First-principles data

We ran rigid-ion Morse (force field) on ZrSnO4 [I41/a] and found that its cell volume (24 atoms) is 270.6 Å³ and its volume per atom is 11.28 Å³.

When ScTaN2 [P63/mmc, #194] is calculated with GGA-PBEsol, the cell volume is 84.29 Å³ and the number of formula units Z is 2.

We ran HISS on AgFeO2 [I-42d] and found that its unit cell volume is 221.6 Å³, its number of formula units Z is 4 and its volume per atom is 13.85 Å³.

We ran r²SCAN on TaVO5 [P21/m, #11] and found that its unit cell volume is 180.4 Å³, its number of formula units Z is 2 and its volume per atom is 12.89 Å³.

We ran r²SCANh on orthorhombic antiperovskite Ca3PN and found that its cell volume V (Z = 4) is 417.0 Å³.

We ran r²SCAN on Hf4NbN5 [I4/m, #87] and found that its unit cell volume (Z = 2) is 228.9 Å³ and its volume per atom is 11.45 Å³.

When t-HfO2 is calculated with LDA+SOC, the cell volume is 63.19 Å³, the number of atoms in the cell is 6 and the volume per atom is 10.53 Å³.

When AlIn3P4 [P-43m, #215] is calculated with LDA, the unit cell volume is 188.1 Å³ and the number of atoms in the cell is 8.